cubic ordered PbTe0.75S0.25 (Pm-3m, no. 221) by revTPSS -> cell volume V 259.2 Å³, number of atoms in the cell 8
rhombohedral Nb3WSe6 (R3, no. 146) by PBEsol (remark: doubtful: it relaxed to a cell whose proportions differ from the given one's by over 8%) -> cell volume V (hexagonal axes) 592.4 Å³, number of atoms in the cell 30
tetragonal TiTaO4 (P-4m2, no. 115) by PBE -> cell volume V (Z = 1) 63.16 Å³
Al3V3N8 (Pm) by PBEsol -> cell volume V (14 atoms) 164.4 Å³
orthorhombic MnZn3Te2Se2 (Cmm2, no. 35) by SevenNet-l3i5 (machine-learned potential) (remark: not the ground state) -> cell volume V (Z = 2) 428.5 Å³
chalcopyrite AgInSe2 by SevenNet-l3i5 (machine-learned potential) -> cell volume V (16 atoms) 464.7 Å³
hexagonal NaLa2C3O9F (P-6m2, no. 187) by r2SCAN+D3(BJ) -> cell volume V (16 atoms) 193.1 Å³
monoclinic Cd2ScPd2 (C2/m, no. 12) by HSE06 -> cell volume V 180.7 Å³, number of atoms in the cell 10
tetragonal Rb2CdPbTe4 (P4_2/mcm, no. 132) by r²SCAN -> cell volume V 588.1 Å³, number of atoms in the cell 16
rhombohedral Ba2AgCu (R3m, no. 160) by r²SCAN -> cell volume V (hexagonal axes) 467.9 Å³, number of atoms in the cell 12, volume per atom 38.99 Å³
monoclinic Al4P2AsSb (Cm, no. 8) by PET-OMAD-S+D3(BJ) (machine-learned potential) -> cell volume V 357.6 Å³, number of atoms in the cell 16, volume per atom 22.35 Å³
tetragonal GeSc2S4 (I-4m2, no. 119) by LDA -> cell volume V (14 atoms) 269.9 Å³
tetragonal CuScTe2 (I-42d, no. 122) by LDA -> cell volume V (16 atoms) 462.8 Å³
In2SeS (P-3m1) by MACE-MPA-0+D3(BJ) (machine-learned potential) -> cell volume V 230.4 Å³, number of atoms in the cell 8, volume per atom 28.80 Å³
tetragonal Li3Mg2Ru10Si5 (I4/mmm, no. 139) by r²SCAN -> cell volume V (Z = 2) 498.0 Å³
monoclinic Y2GaSi2 (C2/m, no. 12) by HSE06 -> cell volume V 203.7 Å³, number of atoms in the cell 10
tetragonal BaTiO3 by MACE-MPA-0 (machine-learned potential) -> cell volume V (5 atoms) 67.18 Å³
chalcopyrite CdSnP2 by BLYP -> cell volume V 445.6 Å³, number of atoms in the cell 16
orthorhombic Cr2IrPt (Cmcm, no. 63) by r²SCAN -> cell volume V 223.0 Å³, number of atoms in the cell 16, volume per atom 13.94 Å³
orthorhombic HC2N3 (Cmc2_1, no. 36) by r2SCAN+D3(BJ)-ATM -> cell volume V (Z = 4) 137.5 Å³
monoclinic MgMnCl4 (P2/m, no. 10) by r2SCAN+U -> cell volume V (Z = 1) 142.6 Å³
PtAgAu (C2/m) by r²SCAN -> cell volume V 198.8 Å³, number of atoms in the cell 12
cubic CoSe2 (Pa-3, no. 205) by r²SCAN -> cell volume V 195.1 Å³, number of atoms in the cell 12
NiAuIn (F-43m) by HSE06 -> cell volume V 218.4 Å³, number of formula units Z 4
NbN (P-62m) by r²SCAN -> cell volume V 68.82 Å³, number of formula units Z 3
antifluorite Mg2Ge (Fm-3m, no. 225) by PBEsol -> cell volume V (12 atoms) 257.2 Å³, volume per atom 21.43 Å³
half-Heusler LuPdBi by r²SCAN -> cell volume V 289.5 Å³, number of atoms in the cell 12, volume per atom 24.12 Å³
MgAgAlSb2 (P-4m2) by r²SCAN -> cell volume V (Z = 1) 130.4 Å³
tetragonal YScZn2 (P4/mmm, no. 123) by PET-MAD-S 1.6 (machine-learned potential) -> cell volume V 82.23 Å³, number of formula units Z 1
hexagonal HfPtGe (P-62m, no. 189) by PBEsol -> cell volume V (9 atoms) 149.6 Å³
monoclinic Ca2Mn(OH)6 (P2_1/c, no. 14) by r2SCAN+U -> cell volume V (Z = 2) 273.0 Å³
orthorhombic C2Cl4N3P (Cmcm, no. 63) by rVV10 -> cell volume V (40 atoms) 760.7 Å³, volume per atom 19.02 Å³